tetragonal carbon dioxide (P43212) by GLLB-SC → theoretical band gap 10.45 eV
cubic BiCu7O12 (Im-3) by r²SCAN → bulk modulus B0 205 GPa
tetragonal NbWMn2 (P4/mmm), P4/mmm order with 33% unlike pairs by r²SCAN → mean density of states in a window of roughly ±0.4 eV centred on EF 0.778 states/eV per atom, total-energy difference E − E(ordered Fm-3m) 6.035 meV per atom
trigonal Bi2Se (P-3m1) by HSE → theoretical electronic band gap Eg with SOC included 0.00 eV
monoclinic YScS2 (Cm) by HSE → mean density of states in a window of roughly ±0.4 eV centred on EF 0.201 states/eV per atom, maximum phonon frequency at Γ (simulation cell) 349.5 cm⁻¹
orthorhombic CdSbS2Cl (Pnma) by HSE06, with r²SCAN's spin-orbit correction → theoretical band gap energy Eg of the photodiode material 2.42 eV
Ag2ZnF5 (Cc) by r²SCAN → formation energy per atom -1.73 eV/atom
breathing pyrochlore CuGaCr4S8 by r²SCAN and HSE06 (remark: signs depend on the cell's orientation) → piezoelectric stress constant (e14) -0.04 C m⁻²
Fe2TiSi (Fm-3m) by the RPA on formation and cohesion (on r²SCAN's orbitals) → cohesive energy in the random-phase approximation 4.97 eV/atom
rhombohedral SrPdBi2O6 (R3) by MACE-MPA-0 (machine-learned potential) (remark: without LO-TO splitting) → highest Γ-point phonon frequency 529 cm⁻¹
hexagonal Hf2N2Se (P63/mmc), electrons in the conduction band by r²SCAN with spin–orbit coupling (remark: The undoped crystal's own electrons and holes change the coefficient by 10 μV/K or more up to 10¹⁸ per cm³ at 900 K, and the second set's often at heavier doping and lower temperature too. Those values hang on the gap, and on giving electrons and holes the same relaxation time. r2SCAN usually makes a gap too narrow) → Seebeck coefficient at 900 K and a carrier concentration of 1e+18 cm⁻³ -541 μV K⁻¹, Seebeck coefficient at 900 K and a carrier concentration of 1e+19 cm⁻³ -397 μV K⁻¹, Seebeck coefficient at 900 K and a carrier concentration of 1e+20 cm⁻³ -207 μV K⁻¹, Seebeck coefficient at 900 K and a carrier concentration of 1e+21 cm⁻³ -68 μV K⁻¹
orthorhombic Y2Ni9Al (Cmmm) by r²SCAN → average Bader volume of Y 14.2 Å^3, average Bader volume of Ni 14.1 Å^3, average Bader volume of Al 7.0 Å^3
bcc Nb(110) grown on monoclinic InGa3N4(010) [wurtzite (11-20)] by r²SCAN+rVV10 (remark: this method failed a lab check: work of separation) → W_sep 3.61 J m⁻²
Rb3Y2ScSe6 (C2/m) by HSE → theoretical minimum direct energy gap 3.16 eV, theoretical electronic band gap Eg with SOC included 2.45 eV, theoretical minimum direct band gap with spin-orbit coupling 3.13 eV
tetragonal Ru2Al3 (I4/mmm), -1% uniaxial strain along [100] by HSE → cell volume per atom 13.3 Å³/atom
MnZn5 (Amm2) by r²SCAN → shortest Mn–Zn bond length 2.67 Å, shortest Zn–Zn distance 2.67 Å